Calculated properties

Ga2SbS4 (space group I4/m), +0.8% biaxial strain in the (001) plane / r²SCAN / softest optical mode frequency at q = 0 (negative if unstable): -39.47 cm⁻¹
ordered In$_{0.5}$Al$_{0.5}$P$_{0.25}$As$_{0.75}$ (space group R3m, rhombohedral), shear strain of +1.12% between the [1$\bar{1}$00] and [11$\bar{2}$0] directions / HSE / softest optical mode frequency at q = 0 (negative if unstable): 46.21 cm⁻¹
Mo$_2$P$_3$ (space group P$\bar{6}$m2, hexagonal) / GGA-PBEsol / softest optical mode frequency at q = 0 (negative if unstable): 144.0 cm⁻¹
MgHgZnSe3 (space group P3m1), -2% biaxial strain in the (11-20) plane / HSE / softest optical mode frequency at q = 0 (negative if unstable): 29.48 cm⁻¹
SbS$_2$ (space group C2/m, monoclinic), under biaxial strain of +1% in the (001) plane / PET-MAD-S 1.6+D3(BJ) (machine-learned potential) / softest optical mode frequency at q = 0 (negative if unstable): 48.59 cm⁻¹
ordered Mg$_{0.5}$Cd$_{0.5}$Sc$_4$Zr (space group I4/mmm, tetragonal) / GGA-PBEsol / softest optical mode frequency at q = 0 (negative if unstable): 70.05 cm⁻¹
ordered Zr$_{0.5}$Ti$_{0.5}$PtSi (space group P$\bar{4}$m2, tetragonal), under biaxial strain of -1.6% in the (100) plane / r²SCAN+D3(BJ) / softest optical mode frequency at q = 0 (negative if unstable): 106.3 cm⁻¹ / average electronic part of the relative permittivity: 15.58 / long-wavelength index of refraction (isotropic average): 3.947
InGa$_5$Sb$_6$ (space group P3m1, trigonal) / GGA-PBEsol / softest optical mode frequency at q = 0 (negative if unstable): 26.20 cm⁻¹
ZnTe (space group P6$_3$mc, hexagonal), under 2 GPa pressure / GGA-PBEsol / softest optical mode frequency at q = 0 (negative if unstable): 25.35 cm⁻¹
Pt$_2$CuAl$_3$ (space group P$\bar{3}$m1, trigonal) / HSE / softest optical mode frequency at q = 0 (negative if unstable): 58.82 cm⁻¹
SrCo$_2$Ga$_2$ (space group I4/mmm, tetragonal) / GGA-PBEsol / softest optical mode frequency at q = 0 (negative if unstable): 96.62 cm⁻¹
B33 NiTi (space group Cmcm, orthorhombic), under biaxial strain of -1.5% in the (001) plane / HSE / softest optical mode frequency at q = 0 (negative if unstable): 168.7 cm⁻¹